Simulation summary

Formula, Symmetry, Case, Functional, Result
hexagonal lithium peroxide, -, +0.8% biaxial strain in the (10-10) plane, PET-MAD-S 1.6 (machine-learned potential), Tr(κ_L)/3 at 300 K 6.253 W/(m·K); basal-plane (⊥ c) lattice thermal conductivity at T = 300 K 6.655 W/(m·K); lattice thermal conductivity κ_L along c at 300 K 5.450 W/(m·K); average lattice thermal conductivity of the isotopically pure crystal at 300 K 6.320 W/(m·K)
Mg2SeS, No. 26, -, PET-OMat-S (machine-learned potential), Tr(κ_L)/3 at 300 K 12.03 W/(m·K); average lattice thermal conductivity of the isotopically pure crystal at 300 K 12.65 W/(m·K)
AlGaAsSb, No. 25, at 1.5 GPa, r2SCAN, Tr(κ_L)/3 at 300 K 38.85 W/(m·K); average lattice thermal conductivity of the isotopically pure crystal at 300 K 39.54 W/(m·K)
zirconium germanate (ZrGeO4), No. 141, -0.5% biaxial strain in the (001) plane, PET-MAD-S 1.6 (machine-learned potential), Tr(κ_L)/3 at 300 K 16.30 W/(m·K); basal-plane (⊥ c) lattice thermal conductivity at T = 300 K 14.87 W/(m·K); lattice thermal conductivity κ_L along c at 300 K 19.15 W/(m·K); average lattice thermal conductivity of the isotopically pure crystal at 300 K 16.62 W/(m·K)
scandium aluminum nitride (Sc2AlN3), No. 164, +0.8% biaxial strain in the (0001) plane, PET-OMat-S (machine-learned potential), Tr(κ_L)/3 at 300 K 14.44 W/(m·K); basal-plane (⊥ c) lattice thermal conductivity at T = 300 K 14.41 W/(m·K); lattice thermal conductivity κ_L along c at 300 K 14.51 W/(m·K); average lattice thermal conductivity of the isotopically pure crystal at 300 K 14.45 W/(m·K)
calcium aluminum carbide (CaAl2C2), No. 164, -, PET-MAD-S 1.6 (machine-learned potential), Tr(κ_L)/3 at 300 K 29.03 W/(m·K); basal-plane (⊥ c) lattice thermal conductivity at T = 300 K 33.52 W/(m·K); lattice thermal conductivity κ_L along c at 300 K 20.03 W/(m·K); average lattice thermal conductivity of the isotopically pure crystal at 300 K 29.90 W/(m·K)